Computed values

According to r2SCAN+rVV10, the 155Gd Mössbauer effect in GdPbLiSe3 (space group C2/m, No. 12) has a Gd isomer shift relative to the SmPd3 source of 0.51 mm/s, a gadolinium nuclear quadrupole coupling e²Qq of 0.49 mm/s, an EFG Vzz (Gd) of 1.11 ×10²¹ V/m² and a gadolinium electric field gradient (EFG) asymmetry parameter of 0.31.
According to r2SCAN+rVV10, the 155Gd Mössbauer effect in GdFe(CN)6·4H2O (space group Cmcm, No. 63) has a Gd isomer shift relative to the SmPd3 source of 0.55 mm/s, a gadolinium nuclear quadrupole coupling e²Qq of 3.42 mm/s, an EFG Vzz (Gd) of 7.76 ×10²¹ V/m² and a gadolinium electric field gradient (EFG) asymmetry parameter of 0.84.
At the r²SCAN level, the 155Gd Mössbauer spectrum of CsGd2F7 (space group Cmmm) shows a Gd isomer shift relative to the SmPd3 source of 0.59 mm/s, a gadolinium nuclear quadrupole coupling e²Qq of 2.98 mm/s, an EFG Vzz (Gd) of 6.77 ×10²¹ V/m² and a gadolinium electric field gradient (EFG) asymmetry parameter of 0.41.